Calculated properties

* Sr-La-Pt-Ga compound Sr2LaPt4Ga3 (P-4m2, No. 115): DFT-r2SCAN absolute value of eQV_zz/h at the lanthanum nucleus 95.7 MHz, La NQR frequency ν_NQR (highest line) 20.5 MHz
* CaLa2HfO6 (calcium lanthanum hafnium oxide) (R3, No. 146): DFT-r2SCAN absolute value of eQV_zz/h at the hafnium nucleus 604 MHz, Hf NQR frequency ν_NQR (highest line) 129 MHz
* Sc-Pd-Ga compound Sc2Pd2Ga (C2/c, No. 15): DFT-r2SCAN absolute value of eQV_zz/h at the palladium nucleus 189 MHz, Pd NQR frequency ν_NQR (highest line) 52.3 MHz, electric field gradient Vzz at Ga 2.98 ×10²¹ V/m², gallium electric field gradient (EFG) asymmetry parameter 0.59, absolute value of eQV_zz/h at the gallium nucleus 12.3 MHz, Ga NQR frequency ν_NQR (highest line) 6.50 MHz
* vanadium monosulfide (Cmcm, No. 63): DFT-r2SCAN absolute value of eQV_zz/h at the sulfur nucleus 1.19 MHz, S NQR frequency ν_NQR (highest line) 0.643 MHz
* ZnNiFeF6 (zinc nickel iron fluoride) (P42nm, No. 102): r2SCAN+U absolute value of eQV_zz/h at the nickel nucleus 8.48 MHz, Ni NQR frequency ν_NQR (highest line) 4.24 MHz, electric field gradient Vzz at Fe 18.6 ×10²¹ V/m², iron electric field gradient (EFG) asymmetry parameter 0.22
* Hf3Pd2ZnAl3 (P-62m): DFT-r2SCAN absolute value of eQV_zz/h at the palladium nucleus 58.3 MHz, Pd NQR frequency ν_NQR (highest line) 17.5 MHz, electric field gradient Vzz at Zn 0.73 ×10²¹ V/m², zinc electric field gradient (EFG) asymmetry parameter 0.00, absolute value of eQV_zz/h at the zinc nucleus 2.16 MHz, Zn NQR frequency ν_NQR (highest line) 0.647 MHz
* Ti-Ir-Au-Zn compound TiIrAuZn (P4mm, No. 99): DFT-r2SCAN absolute value of eQV_zz/h at the zinc nucleus 1.41 MHz, Zn NQR frequency ν_NQR (highest line) 0.422 MHz
* CsKSiSe3 (C2/m, No. 12): r2SCAN+rVV10 absolute value of eQV_zz/h at the potassium nucleus 1.23 MHz, K NQR frequency ν_NQR (highest line) 0.669 MHz, electric field gradient Vzz at Si -3.20 ×10²¹ V/m², silicon electric field gradient (EFG) asymmetry parameter 0.73
* LiMgScBr6 (lithium magnesium scandium bromide) (P-31c, No. 163): r2SCAN+rVV10 absolute value of eQV_zz/h at the magnesium nucleus 0.038 MHz, Mg NQR frequency ν_NQR (highest line) 0.011 MHz, electric field gradient Vzz at Sc 0.055 ×10²¹ V/m², scandium electric field gradient (EFG) asymmetry parameter 0.00, absolute value of eQV_zz/h at the scandium nucleus 0.293 MHz, Sc NQR frequency ν_NQR (highest line) 0.063 MHz
* HgNiO2 (mercury nickel oxide) (R-3m, No. 166): r2SCAN+U absolute value of eQV_zz/h at the oxygen nucleus 7.55 MHz, O NQR frequency ν_NQR (highest line) 2.26 MHz
* BaAg2ZrS4 (barium silver zirconium sulfide) (I222, No. 23): r2SCAN+rVV10 absolute value of eQV_zz/h at the sulfur nucleus 9.35 MHz, S NQR frequency ν_NQR (highest line) 4.70 MHz
* bismuth arsenate (I41/amd, No. 141): DFT-r2SCAN absolute value of eQV_zz/h at the arsenic nucleus 30.3 MHz, As NQR frequency ν_NQR (highest line) 15.2 MHz, electric field gradient Vzz at O 13.2 ×10²¹ V/m², oxygen electric field gradient (EFG) asymmetry parameter 0.30, absolute value of eQV_zz/h at the oxygen nucleus 8.18 MHz, O NQR frequency ν_NQR (highest line) 2.41 MHz
* HfZrTiNi3PdAs4 (Pm, No. 6): DFT-r2SCAN absolute value of eQV_zz/h at the zirconium nucleus 27.4 MHz, Zr NQR frequency ν_NQR (highest line) 7.54 MHz, electric field gradient Vzz at Ti -1.79 ×10²¹ V/m², titanium electric field gradient (EFG) asymmetry parameter 0.68, absolute value of eQV_zz/h at the titanium nucleus 10.7 MHz, Ti NQR frequency ν_NQR (highest line) 2.17 MHz
* MnGaAm3S7 (P63): DFT-r2SCAN absolute value of eQV_zz/h at the gallium nucleus 1.95 MHz, Ga NQR frequency ν_NQR (highest line) 0.977 MHz
* Ba-In-Al-Sn compound Ba3InAlSn2 (Imm2, No. 44): DFT-r2SCAN absolute value of eQV_zz/h at the aluminum nucleus 2.89 MHz, Al NQR frequency ν_NQR (highest line) 0.862 MHz
* La2ZnRhO6 (lanthanum zinc rhodium oxide) (R-3, No. 148): DFT-r2SCAN absolute value of eQV_zz/h at the oxygen nucleus 5.61 MHz, O NQR frequency ν_NQR (highest line) 1.67 MHz
* Ti2Mn2Ir2GeSi (P-4m2, No. 115): DFT-r2SCAN absolute value of eQV_zz/h at the germanium nucleus 0.984 MHz, Ge NQR frequency ν_NQR (highest line) 0.164 MHz, silicon electric field gradient (EFG) asymmetry parameter 0.00
* Mg2Ga7Al2 (P-1): DFT-r2SCAN absolute value of eQV_zz/h at the aluminum nucleus 3.15 MHz, Al NQR frequency ν_NQR (highest line) 0.875 MHz
* KSbF6 (P42/mcm): DFT-r2SCAN absolute value of eQV_zz/h at the antimony nucleus 14.6 MHz, Sb NQR frequency ν_NQR (highest line) 4.30 MHz
* Sr8In2Ge (strontium indium germanide) (C2/m, No. 12): DFT-r2SCAN absolute value of eQV_zz/h at the germanium nucleus 17.6 MHz, Ge NQR frequency ν_NQR (highest line) 2.87 MHz
* Zr-Co-Ni compound Zr2CoNi (P-1, No. 2): DFT-r2SCAN absolute value of eQV_zz/h at the nickel nucleus 12.9 MHz, Ni NQR frequency ν_NQR (highest line) 6.82 MHz
* Cs2GeO2S (C2/m): r2SCAN+rVV10 absolute value of eQV_zz/h at the sulfur nucleus 26.0 MHz, S NQR frequency ν_NQR (highest line) 13.1 MHz
* HfCuGe2 (P4/nmm): DFT-r2SCAN absolute value of eQV_zz/h at the copper nucleus 6.28 MHz, Cu NQR frequency ν_NQR (highest line) 3.14 MHz
* Mg-Rh-Ga compound Mg2Rh3Ga (Cmmm, No. 65): DFT-r2SCAN absolute value of eQV_zz/h at the gallium nucleus 9.89 MHz, Ga NQR frequency ν_NQR (highest line) 5.31 MHz
* LaMnCoC2 (I-4m2): DFT-r2SCAN absolute value of eQV_zz/h at the manganese nucleus 40.3 MHz, Mn NQR frequency ν_NQR (highest line) 12.1 MHz, electric field gradient Vzz at Co 1.58 ×10²¹ V/m², cobalt electric field gradient (EFG) asymmetry parameter 0.00, absolute value of eQV_zz/h at the cobalt nucleus 16.1 MHz, Co NQR frequency ν_NQR (highest line) 3.44 MHz
* LaMoN3 (lanthanum molybdenum nitride) (Ama2, No. 40): DFT-r2SCAN absolute value of eQV_zz/h at the molybdenum nucleus 4.32 MHz, Mo NQR frequency ν_NQR (highest line) 1.23 MHz
* tetragonal strontium bismuth tantalate: DFT-r2SCAN absolute value of eQV_zz/h at the bismuth nucleus 214 MHz, Bi NQR frequency ν_NQR (highest line) 35.7 MHz, electric field gradient Vzz at Ta -2.83 ×10²¹ V/m², tantalum electric field gradient (EFG) asymmetry parameter 0.00, absolute value of eQV_zz/h at the tantalum nucleus 217 MHz, Ta NQR frequency ν_NQR (highest line) 46.4 MHz
* HfTiSe4 (P2/m): r2SCAN+rVV10 absolute value of eQV_zz/h at the titanium nucleus 10.2 MHz, Ti NQR frequency ν_NQR (highest line) 2.18 MHz
* Sr-Pd-Al compound SrPd3Al2 (Cmcm, No. 63): DFT-r2SCAN absolute value of eQV_zz/h at the aluminum nucleus 2.75 MHz, Al NQR frequency ν_NQR (highest line) 0.761 MHz
* K2NaPuF8 (potassium sodium plutonium fluoride) (I4/mmm, No. 139): r2SCAN+U absolute value of eQV_zz/h at the sodium nucleus 1.38 MHz, Na NQR frequency ν_NQR (highest line) 0.691 MHz, electric field gradient Vzz at F 8.46 ×10²¹ V/m², fluorine electric field gradient (EFG) asymmetry parameter 0.16
* CsPt(SO4)2 (P-1, No. 2): DFT-r2SCAN absolute value of eQV_zz/h at the sulfur nucleus 8.51 MHz, S NQR frequency ν_NQR (highest line) 4.82 MHz
* NbRuP (niobium ruthenium phosphide) (Pnma, No. 62): DFT-r2SCAN absolute value of eQV_zz/h at the ruthenium nucleus 20.4 MHz, Ru NQR frequency ν_NQR (highest line) 5.95 MHz, electric field gradient Vzz at P -0.89 ×10²¹ V/m², phosphorus electric field gradient (EFG) asymmetry parameter 0.99